According to r2SCAN, triclinic Al$_{17}$O$_{21}$N$_3$ (#1) has a cell volume V (Z = 1) of 375.2 Å³ and a volume per atom of 9.150 Å³.
According to HSE06, K2HgSnTe4 (I-42m) has a cell volume V of 568.0 Å³, a number of atoms in the cell of 16 and a volume per atom of 35.50 Å³.
At the PBEsol level, InAl3Se2Te4 (Imm2) shows a volume of the unit cell of 494.4 Å³, a number of formula units Z of 2 and a volume per atom of 24.72 Å³.
According to r2SCAN, alpha-quartz SiO$_2$ (#154) has a unit-cell volume of 113.6 Å³ and a number of formula units Z of 3.
At the HSE06 level, cubic Cd-Al-Pd compound CdAlPd$_2$ (#225) shows a conventional cell volume (16 atoms) of 251.4 Å³ and a volume per atom of 15.71 Å³.
At the r2SCAN level, orthorhombic Sr-Ca-Au-Al compound SrCaAuAl (#38) shows a cell volume (Z = 2) of 234.3 Å³ and a volume per atom of 29.28 Å³.
At the PBEsol level, orthorhombic CsCdAuS$_2$ (cesium cadmium gold sulfide) (#67) shows a unit cell volume (Z = 4) of 549.8 Å³ and a volume per atom of 27.49 Å³.
According to PBEsol, TaRuRhCu (P4mm) has a cell volume of 55.92 Å³ and a number of atoms in the cell of 4.